DFT results

formula  space group  method  volume of the conventional unit cell (30 atoms) [Å³]
Hg$_3$Bi$_2$S$_2$Cl$_8$  C2/m  BEEF-vdW  880.8